Calculated properties

crystal	symmetry	functional	result
BiSiTe₃	R3̄, #148	DFT-r2SCAN	hole mass in the heaviest direction 0.52 mₑ; holes' distance to the next band at their edge 0.96 eV; electrons' least distance to the next band, among the states near their edge 0.49 eV; holes' least distance to the next band, among the states near their edge 0.86 eV; complexity factor of the electrons in r2SCAN 1.0
CrPdKF₆	R3̄m, #166	r2SCAN+U	density 3.83 g/cm³